| Formula | System | Theory | Remark | Seebeck coefficient S at room temperature and doping concentration 1e+18 cm⁻³ [uV/K] | Seebeck coefficient S at room temperature and doping concentration 1e+19 cm⁻³ [uV/K] | Seebeck coefficient S at room temperature and doping concentration 1e+20 cm⁻³ [uV/K] | Seebeck coefficient S at room temperature and doping concentration 1e+21 cm⁻³ [uV/K] |
|---|---|---|---|---|---|---|---|
| pseudowollastonite-type BaGeO3 | valence-band holes | r2SCAN+SOC | The holes are so heavy that they may hop rather than move in bands, which the calculation assumes | 748 | 550 | 352 | 157 |